{"formula": "Sc4BiSb2As", "sg": "P2/m", "xc": "r2SCAN", "volume [Å³ per atom]": 25}
{"formula": "MgZn2HgSe4", "sg": "C2", "xc": "r2SCAN", "volume [Å³ per atom]": 25}